| Formula | Space group | Method | Result |
|---|---|---|---|
| Ag2CuPd6 | Fmmm | DFT-r2SCAN | imaginary dielectric function ε2 (interband only) at 0.5 eV 52; imaginary dielectric function ε2 (interband only) at 0.75 eV 48; imaginary dielectric function ε2 (interband only) at 1 eV 38; imaginary dielectric function ε2 (interband only) at 1.25 eV 27; imaginary dielectric function ε2 (interband only) at 1.5 eV 24; imaginary dielectric function ε2 (interband only) at 2 eV 16 |
| Al5Ga5Ag2 | C2/m | DFT-r2SCAN | imaginary dielectric function ε2 (interband only) at 3 eV 8.2; imaginary dielectric function ε2 (interband only) at 5 eV 1.9 |
| AlSc2Si2 | C2/m | DFT-r2SCAN | imaginary dielectric function ε2 (interband only) at 0.5 eV 62; imaginary dielectric function ε2 (interband only) at 0.75 eV 44; imaginary dielectric function ε2 (interband only) at 1 eV 29; imaginary dielectric function ε2 (interband only) at 1.25 eV 30; imaginary dielectric function ε2 (interband only) at 1.5 eV 25; imaginary dielectric function ε2 (interband only) at 2 eV 21 |
| ZnAuAgZr | F-43m | DFT-r2SCAN | imaginary dielectric function ε2 (interband only) at 3 eV 7.7; imaginary dielectric function ε2 (interband only) at 5 eV 15 |